Crystal, Space group, Method, Result
zinc scandium sulfide (ZnSc2S4), "Fd-3m, cubic", LDA, conventional cell volume 1089 Å³; number of formula units Z 8
intermetallic FeCuAl2, "P4/mmm, tetragonal", r2SCAN, conventional cell volume 49.52 Å³; number of atoms in the cell 4; volume per atom 12.38 Å³
Cd4MgSSe4, "R3m, rhombohedral", PET-OMat-S (machine-learned potential), conventional cell volume (hexagonal axes) 855.6 Å³; number of formula units Z 3
intermetallic Y2Mn5Co12, "R-3m, rhombohedral", r2SCAN, conventional cell volume (hexagonal axes) 768.9 Å³; number of atoms in the cell 57
CN2NbW2, "Pm, monoclinic", r2SCAN, conventional cell volume 67.22 Å³; number of formula units Z 1
Ge2SSe2Sn, "Imm2, orthorhombic", MACE-MPA-0 (machine-learned potential), conventional cell volume 291.5 Å³; number of atoms in the cell 12
sodium lithium mercury oxide (NaLiHgO2), "P4/nmm, tetragonal", r2SCAN, conventional cell volume (Z = 2) 172.4 Å³; volume per atom 17.24 Å³
AcN4PZn2, "I-42m, tetragonal", r2SCAN, conventional cell volume (Z = 2) 199.7 Å³